DFT results

With r2SCAN+U, we obtain for Cd2VO3(PO4) (P21, #4) a magnetic moment per formula unit of 0.00 μB. With PBE, we obtain for TiFeH6 (F-43m, #216) a magnetic moment of 0.00 μB per formula unit. With r2SCAN, we obtain for Sc2MgH2 (I4/mmm, #139) a total spin moment per formula unit of 0.00 μB. With r2SCAN+U, we obtain for Li4Ni3V3Sb2O16 (Cm) (remark: the magnetic order is undecided) a net magnetic moment of 1.00 μB per formula unit. Calculations on SrIr2O6 (P-31m, #162) with PBEsol+SOC yield a magnetic moment of 0.02 μB/formula unit. With r2SCAN+rVV10, we obtain for SnNbO3 (P-1) a total spin moment of 0.00 μB per formula unit. Calculations on VRu3Si2 (P4/mmm, #123) with rMS-RPBEl (remark: doubtful) yield a total spin moment per formula unit of 0.97 μB. With r2SCAN, we obtain for Tl3Cu2Se3 (P3m1, #156) a total moment μ_tot of 0.00 μB per formula unit. Calculations on Sc5NSe5 (C2/m, #12) with PBEsol yield a M_tot per f.u. of 0.00 Bohr magnetons. With HSE06, we obtain for Ag2HgSnSe2S2 (Pc, #7) a magnetic moment per formula unit of 0.00 μB. With r2SCAN+U, we obtain for BaCo4RuO7 (Cc, #9) (remark: the magnetic order is undecided) a net magnetic moment of 4.00 μB/formula unit. With r2SCAN, we obtain for Ti3RuCoCu (I4/mmm, #139) a total magnetic moment of 0.49 μB per formula unit.